- Al₇Cu₂YCa₂ (R3̄m, rhombohedral): r2SCAN field gradient Vzz (Cu) -0.83 ×10²¹ V/m², field gradient's asymmetry (Cu) 0.00, quadrupole coupling size (Cu) 4.39 MHz, highest NQR line (Cu) 2.20 MHz
- RuCoBaO₆ (P312, trigonal): r2SCAN+U field gradient Vzz (O) 4.47 ×10²¹ V/m², field gradient's asymmetry (O) 0.96, quadrupole coupling size (O) 2.77 MHz, highest NQR line (O) 0.737 MHz
- Ga₃Sr (P6₃/mmc, hexagonal): r2SCAN field gradient Vzz (Sr) -2.06 ×10²¹ V/m², field gradient's asymmetry (Sr) 0.00, quadrupole coupling size (Sr) 15.2 MHz, highest NQR line (Sr) 2.53 MHz, field gradient Vzz (Ga) 0.60 ×10²¹ V/m², field gradient's asymmetry (Ga) 0.23
- TcBr3 (Pmmn): r2SCAN+rVV10 field gradient Vzz (Tc) 13.4 ×10²¹ V/m², field gradient's asymmetry (Tc) 0.68, quadrupole coupling size (Tc) 41.8 MHz, highest NQR line (Tc) 6.69 MHz
- InAu₄Sc₂Y (R3̄m, rhombohedral): r2SCAN field gradient Vzz (In) -0.28 ×10²¹ V/m², field gradient's asymmetry (In) 0.00, quadrupole coupling size (In) 5.15 MHz, highest NQR line (In) 0.858 MHz
- Ti₅MnTe₁₀ (P1̄, triclinic): r2SCAN+rVV10 field gradient Vzz (Mn) -2.10 ×10²¹ V/m², field gradient's asymmetry (Mn) 0.03, quadrupole coupling size (Mn) 16.7 MHz, highest NQR line (Mn) 5.02 MHz
- Ti₄C₂BiS (P6̄m2, hexagonal): r2SCAN field gradient Vzz (C) 0.32 ×10²¹ V/m², field gradient's asymmetry (C) 0.00, field gradient Vzz (Bi) -60.8 ×10²¹ V/m², field gradient's asymmetry (Bi) 0.00, quadrupole coupling size (Bi) 621 MHz, highest NQR line (Bi) 103 MHz
- Ba₂LuB₂O₆Cl (P2₁/m, monoclinic): r2SCAN field gradient Vzz (Lu) 6.76 ×10²¹ V/m², field gradient's asymmetry (Lu) 0.11, quadrupole coupling size (Lu) 570 MHz, highest NQR line (Lu) 122 MHz, field gradient Vzz (Cl) -1.30 ×10²¹ V/m², field gradient's asymmetry (Cl) 0.79
- ferroelastic tripotassium sodium diselenate: r2SCAN field gradient Vzz (Na) -0.198 ×10²¹ V/m², field gradient's asymmetry (Na) 0.64, quadrupole coupling size (Na) 0.498 MHz, highest NQR line (Na) 0.265 MHz, field gradient Vzz (Se) -2.58 ×10²¹ V/m², field gradient's asymmetry (Se) 0.47
- Ag₂AcBSe₄ (I222, orthorhombic): r2SCAN field gradient Vzz (Ag) 10.2 ×10²¹ V/m², field gradient's asymmetry (Ag) 0.88, field gradient Vzz (Ac) -15.9 ×10²¹ V/m², field gradient's asymmetry (Ac) 0.18, field gradient Vzz (B) 0.23 ×10²¹ V/m², field gradient's asymmetry (B) 0.42
- GaBiCaB₂O₇ (Cmm2, orthorhombic): r2SCAN field gradient Vzz (Ca) -2.68 ×10²¹ V/m², field gradient's asymmetry (Ca) 0.16, quadrupole coupling size (Ca) 2.64 MHz, highest NQR line (Ca) 0.564 MHz, field gradient Vzz (Bi) -10.8 ×10²¹ V/m², field gradient's asymmetry (Bi) 0.94
- Zn₃Ag₂La₃ (Cmcm, orthorhombic): r2SCAN field gradient Vzz (Ag) 8.80 ×10²¹ V/m², field gradient's asymmetry (Ag) 0.59
- CeKTe₄ (P4/nbm, tetragonal): r2SCAN+rVV10 field gradient Vzz (K) -0.32 ×10²¹ V/m², field gradient's asymmetry (K) 0.00, quadrupole coupling size (K) 0.472 MHz, highest NQR line (K) 0.236 MHz, field gradient Vzz (Te) 71.6 ×10²¹ V/m², field gradient's asymmetry (Te) 0.16
- ZnV₄C₂S (P6̄m2, hexagonal): r2SCAN field gradient Vzz (S) 2.01 ×10²¹ V/m², field gradient's asymmetry (S) 0.00, quadrupole coupling size (S) 3.38 MHz, highest NQR line (S) 1.69 MHz
- SrRhBN (P4/nmm): r2SCAN field gradient Vzz (Sr) 2.56 ×10²¹ V/m², field gradient's asymmetry (Sr) 0.00, quadrupole coupling size (Sr) 18.9 MHz, highest NQR line (Sr) 3.15 MHz, field gradient Vzz (B) -2.25 ×10²¹ V/m², field gradient's asymmetry (B) 0.00
- AlHf₂ScC (P4/mmm, tetragonal): r2SCAN field gradient Vzz (Sc) -9.90 ×10²¹ V/m², field gradient's asymmetry (Sc) 0.00, quadrupole coupling size (Sc) 52.7 MHz, highest NQR line (Sc) 11.3 MHz, field gradient Vzz (Hf) -62.5 ×10²¹ V/m², field gradient's asymmetry (Hf) 0.19
- Ga₂AgMg₂ (P4/mbm, tetragonal): r2SCAN field gradient Vzz (Ga) -1.62 ×10²¹ V/m², field gradient's asymmetry (Ga) 0.26, quadrupole coupling size (Ga) 6.71 MHz, highest NQR line (Ga) 3.40 MHz
- Cu₂KSe₂ (I4/mmm, tetragonal): r2SCAN field gradient Vzz (K) -0.55 ×10²¹ V/m², field gradient's asymmetry (K) 0.00, quadrupole coupling size (K) 0.805 MHz, highest NQR line (K) 0.402 MHz, field gradient Vzz (Cu) 2.28 ×10²¹ V/m², field gradient's asymmetry (Cu) 0.00
- GaLiNa₂I₄ (P2/m, monoclinic): r2SCAN+rVV10 field gradient Vzz (Li) 0.00 ×10²¹ V/m², field gradient Vzz (Ga) -0.24 ×10²¹ V/m², field gradient's asymmetry (Ga) 0.75, quadrupole coupling size (Ga) 1.00 MHz, highest NQR line (Ga) 0.546 MHz
- Sn₄Au₃PtCa₂ (P4̄m2, tetragonal): r2SCAN field gradient Vzz (Ca) 0.48 ×10²¹ V/m², field gradient's asymmetry (Ca) 0.78, quadrupole coupling size (Ca) 0.473 MHz, highest NQR line (Ca) 0.095 MHz
- Mg2CoRhAs2 (Ibam): r2SCAN field gradient Vzz (Mg) -1.28 ×10²¹ V/m², field gradient's asymmetry (Mg) 0.07, quadrupole coupling size (Mg) 6.15 MHz, highest NQR line (Mg) 1.84 MHz, field gradient Vzz (Co) 1.37 ×10²¹ V/m², field gradient's asymmetry (Co) 0.08
- Y8ZnAl2 (C2/m): r2SCAN field gradient Vzz (Zn) 1.10 ×10²¹ V/m², field gradient's asymmetry (Zn) 0.38, quadrupole coupling size (Zn) 3.25 MHz, highest NQR line (Zn) 0.950 MHz, field gradient Vzz (Al) 1.05 ×10²¹ V/m², field gradient's asymmetry (Al) 0.90
- YIr2Al3 (P6/mmm): r2SCAN field gradient Vzz (Y) 13.6 ×10²¹ V/m², field gradient's asymmetry (Y) 0.00, field gradient Vzz (Al) 3.93 ×10²¹ V/m², field gradient's asymmetry (Al) 0.80, quadrupole coupling size (Al) 13.9 MHz, highest NQR line (Al) 3.81 MHz
- Rh₂HoGe₂ (I4/mmm, tetragonal): r2SCAN field gradient Vzz (Rh) -1.71 ×10²¹ V/m², field gradient's asymmetry (Rh) 0.00, field gradient Vzz (Ge) 3.39 ×10²¹ V/m², field gradient's asymmetry (Ge) 0.00, quadrupole coupling size (Ge) 16.1 MHz, highest NQR line (Ge) 2.68 MHz